Calculated properties

When monoclinic Tl4N2Br5 (C2/m) is calculated with r²SCAN+rVV10, the theoretical band gap is 0.0 eV.